{"compound": "Pd4NiAgIn6", "space_group": "I4/mmm", "method": "r2SCAN", "unit cell volume (Z = 2) [Å³]": 418.6}
{"compound": "Co4FeNi3", "space_group": "Im-3m", "method": "LDA", "unit cell volume [Å³]": 163.9, "number of atoms in the cell": 16, "volume per atom [Å³]": 10.25}
{"compound": "K2CrWN4", "space_group": "P1", "method": "r2SCAN", "unit cell volume (8 atoms) [Å³]": 134.2}
{"compound": "MgZrIn2", "space_group": "P4/mmm", "method": "r2SCAN", "unit cell volume [Å³]": 85.80, "number of atoms in the cell": 4}
{"compound": "rutile hafnium oxide", "method": "PBE", "unit cell volume [Å³]": 75.17, "number of atoms in the cell": 6}
{"compound": "Eu6Zn23Si", "space_group": "Fm-3m", "method": "PBE+U", "unit cell volume (Z = 4) [Å³]": 2347}
{"compound": "BiSbTe3", "space_group": "R3m", "method": "SevenNet-l3i5+D3(BJ) (machine-learned potential)", "unit cell volume (hexagonal axes) [Å³]": 486.9, "number of atoms in the cell": 15}
{"compound": "GaNbO3", "space_group": "C2/m", "method": "HSE06", "unit cell volume [Å³]": 698.4, "number of atoms in the cell": 40, "volume per atom [Å³]": 17.46}
{"compound": "Ir2CoAl3", "space_group": "P4/mmm", "method": "r2SCAN", "unit cell volume (Z = 1) [Å³]": 76.59}
{"compound": "scheelite-type lutetium orthovanadate", "space_group": "I4_1/a", "method": "r2SCAN", "unit cell volume [Å³]": 271.4, "number of formula units Z": 4}
{"compound": "Cd2Hg2SeTe3", "space_group": "P3m1", "method": "vdW-DF3-opt2", "unit cell volume (8 atoms) [Å³]": 272.9}
{"compound": "BiAuSeBr2", "space_group": "Cmcm", "method": "r²SCAN+D4", "unit cell volume [Å³]": 551.4, "number of formula units Z": 4}
{"compound": "SrN2", "space_group": "I4/mmm", "method": "rev-vdW-DF2", "unit cell volume (6 atoms) [Å³]": 90.18, "volume per atom [Å³]": 15.03}
{"compound": "tetragonal triuranium silicide", "method": "AM05", "unit cell volume [Å³]": 290.9, "number of atoms in the cell": 16}
{"compound": "NiCrF6", "space_group": "R-3", "method": "r²SCAN+U", "unit cell volume (hexagonal axes, Z = 3) [Å³]": 280.1}
{"compound": "Zr2ZnAl3", "space_group": "P6_3/mmc", "method": "r²SCAN+D3(BJ)-ATM+SOC", "unit cell volume [Å³]": 205.3, "number of atoms in the cell": 12}
{"compound": "Ta2Co2NiSi", "space_group": "C2/m", "method": "r2SCAN", "unit cell volume (Z = 2) [Å³]": 151.2, "volume per atom [Å³]": 12.60}
{"compound": "Lu2TiO5", "space_group": "Pnma", "method": "r²SCAN+U", "unit cell volume (32 atoms) [Å³]": 409.6}
{"compound": "Mg4TiSiO8", "space_group": "F-43m", "method": "PBEsol", "unit cell volume [Å³]": 558.7, "number of atoms in the cell": 56}
{"compound": "beryllium silicate", "space_group": "R-3", "method": "PET-OMat (a learned potential that was trained on PBE), at its own relaxed structure and not DFT's", "unit cell volume (hexagonal axes) [Å³]": 1142, "number of atoms in the cell": 126}
{"compound": "PtIrNi2Si4", "space_group": "Pm", "method": "MACE-MPA-0 (machine-learned potential)", "unit cell volume (Z = 1) [Å³]": 108.5}
{"compound": "Re2Se3S", "space_group": "P-1", "method": "r2SCAN", "unit cell volume [Å³]": 258.7, "number of atoms in the cell": 12}
{"compound": "MgZrTe2", "space_group": "P6_3/mmc", "method": "TM", "unit cell volume (8 atoms) [Å³]": 196.9}
{"compound": "Ca5CdSn3", "space_group": "P6_3/mcm", "method": "r2SCAN", "unit cell volume [Å³]": 527.8, "number of atoms in the cell": 18}